First-principles data

According to r2SCAN+rVV10 with HSE06 band edges, a cadmium interstitial (Cd_i) in ordered Cd0.75Zn0.25Te (I-42m) (remark: further charges may be stable) has a PL FWHM (300 K, hole capture, initial charge +1) of 0.31 eV.

According to r²SCAN, manganese substituting for aluminum (Mn_Al) in calcite-type AlBO3 (R-3c) (1 in 8) has a total spin magnetic moment of the cell of 4 μB and a maximum local spin moment of 3.779 μB.

At the r²SCAN level, intermetallic CoRuZnGa (I-4m2) shows an unscreened free-electron (Drude) plasma energy of 4.50 eV, a minimum unscreened plasma energy over polarizations of 4.25 eV, an energy of the lowest plasmon mode of 18.63 eV, a plasmonic figure of merit −ε′/ε″ at 633 nm of 0.30, a total solar absorptance of an opaque surface of 41 % and a luminous transmittance T_lum for a 10 nm thin film of 28 %.

According to r²SCAN, intermetallic Cu2NiAl3 (P4/mmm) (on the lattice of Ru2NiAl3) has an average nearest-neighbor distance of 2.540 angstrom and a Cu-site bond length averaged over the 14 nearest neighbours of 2.739 angstrom.

According to rev-vdW-DF2, NbWAl (I4mm) has a density of states within about 0.2 eV of the Fermi energy of 0.476 states/eV per atom and a Fermi-surface average of v_F of 3.991 10⁵ m/s.

At the r²SCAN level, intermetallic TiTa2Ir (Ama2) shows a CIE L* of 84, a color coordinate a* of 0.00, a yellowness (b*) of -1 and a C*_ab of 1.

At the HSE level, Fe2SbSe3 (Pm) shows a calculated E_gap of 0.0 eV.

According to r2SCAN shifted to the HSE06 gap, B1 C1 Ca3 Cl2 N1 (Pnma) has a refractive index n (λ → ∞) of 2.02, an electronic dielectric constant of 4.07, a n(589 nm) of 2.10, a long-wavelength birefringence of 0.186, a 589 nm birefringence of 0.243 and a V_d of 15.

According to r2SCAN+rVV10 with HSE06 band edges, an arsenic vacancy (V_As) in As1 K2 Mg2 P1 (P4mm) has a ZPL (e⁻ capture at q = +2) of 1.78 eV, a Franck–Condon relaxation energy on electron trapping by the +2 charge state of 0.37 eV, a mean phonon energy ħω for electron capture at q = +2 of 30 meV, a lower limit on the Huang–Rhys factor for electron capture by a center of charge +2 of 12.1, a classical NMP barrier (e⁻ capture, initial charge state +2) of 1.37 eV and a luminescence peak if a centre of charge +2 captures an electron radiatively of 1.42 eV.

At the r2SCAN+U+rVV10 level, C12H20Ca2CuN6O22 (P-1) shows an electric field gradient V_zz at Ca of 1.49 ×10²¹ V/m², an asymmetry parameter of the electric field gradient at Ca of 0.84, a magnitude of e²qQ/h at the Ca site of 1.47 MHz, a highest Ca NQR frequency of 0.291 MHz, an electric field gradient V_zz at Cu of -15.0 ×10²¹ V/m² and an asymmetry parameter of the electric field gradient at Cu of 0.28.

At the r2SCAN + SOC level, intermetallic Mn3ZnGa2 (P4/mmm) shows a magnetic polarization J (spin only) of 0.47 T.

According to HSE, an oxygen vacancy (V_O) in gittinsite (CaZrSi2O7) (site 2b at 0 0.23 0.5) (remark: further charges may be stable) has a (2+/0) defect level above the top of the valence band of 4.08 eV and a (2+/0) defect level below the bottom of the conduction band of 2.51 eV.